DFT results

C12H20MnN6O8S2 (C2/m, No. 12) was studied in r²SCAN+rVV10, where its quadrupole coupling size (S) equals 35.1 MHz and its highest NQR line (S) equals 17.6 MHz. melt-quenched amorphous (Nb2O5)0.267(La2O3)0.26(ZrO2)0.473 was studied in r²SCAN+rVV10 (remark: a learned potential made the glass; this method failed its lab check; its conductivities tend to be low), where its Allen-Feldman thermal conductivity (100 K) equals 0.410 W/(m K), its Allen-Feldman thermal conductivity (150 K) equals 0.558 W/(m K), its Allen-Feldman thermal conductivity (200 K) equals 0.663 W/(m K), its Allen-Feldman thermal conductivity (250 K) equals 0.738 W/(m K), its Allen-Feldman thermal conductivity (400 K) equals 0.856 W/(m K) and its Allen-Feldman thermal conductivity (500 K) equals 0.892 W/(m K). Within r²SCAN+SOC, the barium strontium copper arsenide Ba2SrCu3As3 (R32, No. 155) (R32 ordering, 42% unlike pairs) is found to have a theoretical band gap of 0.00 eV. RbNaIn2Br8 (I-4m2) was studied in r²SCAN+rVV10, where its field gradient Vzz (Rb) equals -0.23 ×10²¹ V/m², its field gradient's asymmetry (Rb) equals 0.00, its quadrupole coupling size (Rb) equals 0.736 MHz, its highest NQR line (Rb) equals 0.368 MHz, its field gradient Vzz (Na) equals -0.30 ×10²¹ V/m² and its field gradient's asymmetry (Na) equals 0.00. A (11-22)-oriented surface of C14 HfAl2 was studied in r²SCAN, where its work function equals 4.12 eV. Within r²SCAN+DMFT at 600 K with a fixed double counting, Hf2Ti3Co8In3 intermetallic (Pm-3m, No. 221) (double counting: fixed, bands: r2scan, kelvin: 600) is found to have a magnetic ions' share of the states at the poorer edge of the gap by DMFT, taken as 0 if there is no gap or a wide band sets it of 0.00 %. Within r²SCAN, Rb2TeOF4 (Cmcm) is found to have a r2SCAN gap without the coupling of 5.60 eV. Within MACE-MPA-0+D3(BJ) (machine-learned potential), CaSiP2O8 (C2/c, No. 15) is found to have a formation energy of -2.81 eV/atom. Within r²SCAN, Ba2Sr(BO3)2 (R-3m) is found to have a field gradient Vzz (O) of -4.98 ×10²¹ V/m², a field gradient's asymmetry (O) of 0.77, a quadrupole coupling size (O) of 3.09 MHz and a highest NQR line (O) of 0.847 MHz. Cs2Mn2InAsF6 (C2221, No. 20) was studied in r²SCANh, where its largest atomic moment equals 4.25 μB, its magnetisation equals 0.00 T and its lead of parallel spins over the best other order equals -18 meV per magnetic atom. Within r²SCAN, lithiowodginite (LiTa3O8) is found to have an electron density of states mass of 2.3 m_e, an effective density of conduction states at 300 K of 8.9e+19 per cm³, a distance to the next conduction band of 0.14 eV, a hole mass of 2.4 m_e, a hole density of states mass of 3.5 m_e and an effective density of valence states at 300 K of 1.6e+20 per cm³. Nb4Ru5In (P4/mmm) was studied in r²SCAN, where its magnetisation equals 0.099 T and its spin polarisation at Fermi level equals 45 %.